Simulation summary

With DFT-r2SCAN, we obtain for Sr2ZnAsN [P21/m] an effective mass of holes in the b direction of 0.11 m₀, a hole eff. mass (3° from c) of 1.0 m₀ and a valence-band hole effective mass at an angle of 3° to the reciprocal axis a* of 3.2 m₀.
Calculations on triclinic C13H18N2O6 [P-1] with r2SCAN+rVV10 yield an effective mass of holes in the b direction of 1.2 m₀.
Calculations on rhombohedral HNbSe2 [R3m] with r2SCAN+rVV10 yield an effective mass of holes in the a–b plane of 0.92 m₀ and a hole mass parallel to the c-axis of 1.5 m₀.
Calculations on rhombohedral N2SmTb [R-3m] with DFT-r2SCAN yield an effective mass of holes in the a–b plane of 0.45 m₀ and a hole mass parallel to the c-axis of 0.47 m₀.
Calculations on monoclinic AsCdPSn [Cc] with r2SCAN+rVV10 yield an effective hole mass along a direction tilted 18° from the normal to the a–b plane of 0.21 m₀, an effective mass of holes in the b direction of 0.42 m₀ and a hole mass 18° off the a-axis of 0.44 m₀.
Calculations on RaIF [P4/nmm] with r2SCAN+rVV10 yield an effective mass of holes in the a–b plane of 1.2 m₀ and a hole mass parallel to the c-axis of 15 m₀.
With r2SCAN+rVV10, we obtain for orthorhombic CuFrPuSe3 [Cmcm] a hole mass parallel to the c-axis of 0.94 m₀ and an a-axis hole effective mass of 6.0 m₀.
With DFT-r2SCAN, we obtain for orthorhombic LiNbO3 (lithium niobate) [Amm2] an a-axis hole effective mass of 1.1 m₀, an effective mass of holes in the b direction of 1.9 m₀ and a hole mass parallel to the c-axis of 3.2 m₀.
Calculations on monoclinic Br6In2Pa [P21/c] with r2SCAN+rVV10 yield a valence-band hole effective mass at an angle of 14° to the reciprocal axis a* of 50 m₀.
Calculations on monoclinic Ca2CrO6Ta [C2/m] with r2SCAN+U yield a valence-band hole effective mass at an angle of 4° to the reciprocal axis a* of 2.6 m₀, an effective mass of holes in the b direction of 6.4 m₀ and a hole eff. mass (4° from c) of 6.4 m₀.
Calculations on monoclinic Ba4CaO12U3 [C2/m] with r2SCAN+U yield an a-axis hole effective mass of 14 m₀ and a hole mass parallel to the c-axis of 40 m₀.
Calculations on trigonal HgSb4Se7 [P-3m1] with r2SCAN+rVV10 yield an effective mass of holes in the a–b plane of 0.59 m₀ and a hole mass parallel to the c-axis of 0.23 m₀.
Calculations on orthorhombic Cu2F2O [Fddd] with DFT-r2SCAN yield a hole mass parallel to the c-axis of 2.5 m₀, an effective mass of holes in the b direction of 2.7 m₀ and an a-axis hole effective mass of 11 m₀.
Calculations on orthorhombic CaCl5Cs2Na [Cmc21] with r2SCAN+rVV10 yield an a-axis hole effective mass of 11 m₀ and an effective mass of holes in the b direction of 13 m₀.
With r2SCAN+rVV10, we obtain for LiTlSnS2 [C2/m] a m*h (20° off [10−1]) of 0.15 m₀, a m*h (7° off [101]) of 0.83 m₀ and an effective mass of holes in the b direction of 1.1 m₀.
Calculations on rhombohedral B4BiGa3O12 [R32] with DFT-r2SCAN yield an effective mass of holes in the a–b plane of 1.6 m₀ and a hole mass parallel to the c-axis of 5.7 m₀.